Task: estimate the PBEsol result for MgZn5O6 (space group P-3m1).
Answer: unit cell volume (12 atoms) 115.7 Å³ and volume per atom 9.640 Å³

Task: estimate the r²SCAN result for Zr5Ga2C3 (space group R-3m).
Answer: volume of the conventional unit cell (hexagonal axes, Z = 3) 487.2 Å³ and volume per atom 16.24 Å³

Task: estimate the HSEsol result for Pt5Cu3 (space group P4/mmm).
Answer: unit cell volume 108.8 Å³ and number of atoms in the cell 8

Q: What does PET-OMat-S (machine-learned potential) give for silver indium sulfide (space group R-3m)?
A: The unit cell volume (hexagonal axes) is 243.8 Å³ and the number of formula units Z is 3.

Q: What does r2SCAN+D3(BJ) give for ZrNbSn2Te8 (space group Pm)?
A: The unit cell volume is 378.3 Å³ and the number of atoms in the cell is 12.

Q: What does r²SCAN give for Ir2CoGa (space group Fm-3m)?
A: The unit cell volume (16 atoms) is 213.3 Å³ and the volume per atom is 13.33 Å³.

Task: estimate the HSE06 result for Ag2SnSSe2 (space group Cmc21).
Answer: unit cell volume 645.5 Å³ and number of atoms in the cell 24

Task: estimate the r²SCAN result for ordered Hf0.5Zr0.5RhSb (space group R3m).
Answer: cell volume V (hexagonal axes, 18 atoms) 371.2 Å³

Q: What does PBE give for thorium oxyfluoride (space group P21/c)?
A: The cell volume (Z = 4) is 249.4 Å³.

Task: estimate the PBEsol result for HfAlGe (space group Cmcm).
Answer: unit cell volume (Z = 4) 210.0 Å³

Q: What does PET-OMat-S (machine-learned potential) give for Fe3Si (space group Fm-3m)?
A: The unit cell volume (16 atoms) is 173.7 Å³.

Q: What does PBEsol give for Cu2HgGeSe2Te2 (space group Amm2)?
A: The volume of the conventional unit cell is 812.4 Å³ and the number of atoms in the cell is 32.

Task: estimate the r2SCAN+U result for ZnNiW2O8 (space group P2/c).
Answer: cell volume (24 atoms) 260.2 Å³ and volume per atom 10.84 Å³

Task: estimate the r²SCAN result for Co5Pd3 (space group P3m1).
Answer: volume of the unit cell (Z = 1) 100.3 Å³

Task: estimate the r2SCAN+D4 result for CdZn2S2Se (space group R3m).
Answer: unit cell volume (hexagonal axes, Z = 3) 398.2 Å³

Task: estimate the SevenNet-0 (machine-learned potential) result for MgZnO2 (space group I41/amd).
Answer: volume of the conventional unit cell 158.4 Å³, number of formula units Z 4 and volume per atom 9.900 Å³

Task: estimate the HSEsol result for α-cobalt (space group P63/mmc).
Answer: volume of the unit cell 20.96 Å³ and number of atoms in the cell 2

Task: estimate the SevenNet-l3i5 (machine-learned potential) result for ordered Mg0.5Zn0.5SiN2 (space group P21).
Answer: unit cell volume (16 atoms) 171.4 Å³

Task: estimate the r2SCAN+rVV10 result for CsAgSe (space group Cmcm).
Answer: cell volume V 418.8 Å³ and number of formula units Z 4

Task: estimate the SevenNet-0+D3(BJ) (machine-learned potential) result for Sr6SnPbNF (space group F-43m).
Answer: cell volume V (Z = 4) 1138 Å³

Q: What does r2SCAN+U+rVV10 give for cryolite-type Na3CuF6 (space group P21/c)?
A: The volume of the conventional unit cell is 234.4 Å³ and the number of atoms in the cell is 20.

Task: estimate the PBEsol result for ordered HfSi0.5Ge0.5O4 (space group P-1).
Answer: volume of the unit cell 124.0 Å³ and number of atoms in the cell 12

Task: estimate the PBEsol result for ordered AlAs0.5P0.5 (space group P-4m2).
Answer: unit-cell volume (4 atoms) 86.60 Å³

Q: What does rev-vdW-DF2 give for InSiS3 (space group P-31m)?
A: The conventional cell volume (Z = 2) is 219.8 Å³ and the volume per atom is 21.98 Å³.